First-principles data

We ran r2SCAN+rVV10 on monoclinic titanium tritelluride (space group P2_1/m) and found that its layer spacing in the crystal is 9.88 Å and its shortest contact between layers is 4.12 Å.